First-principles data

- ZnTiN2 in Pna21: DFT (r2SCAN) energy given off on taking up O2 6.04 eV per molecule, mass that the first step takes up as O2 34.0 %